Task: estimate the r2SCAN meta-GGA result for Hf3Ti7Ga3Sb3 (space group P-62m).
Answer: zz component of the Hf electric-field-gradient tensor in its principal axis system 2.96 ×10²¹ V/m², quadrupole asymmetry parameter for hafnium 0.19, unsigned quadrupole coupling constant (QCC) of Hf 242 MHz, highest zero-field quadrupole resonance frequency of the Hf nuclei 51.6 MHz, zz component of the Ga electric-field-gradient tensor in its principal axis system 5.06 ×10²¹ V/m² and quadrupole asymmetry parameter for gallium 0.79

Q: What does r²SCAN+rVV10 give for TlBiPo2 (space group R-3m)?
A: The zz component of the Tl electric-field-gradient tensor in its principal axis system is -3.22 ×10²¹ V/m², the quadrupole asymmetry parameter for thallium is 0.00, the zz component of the Bi electric-field-gradient tensor in its principal axis system is -2.83 ×10²¹ V/m², the quadrupole asymmetry parameter for bismuth is 0.00, the unsigned quadrupole coupling constant (QCC) of Bi is 28.9 MHz and the highest zero-field quadrupole resonance frequency of the Bi nuclei is 4.82 MHz.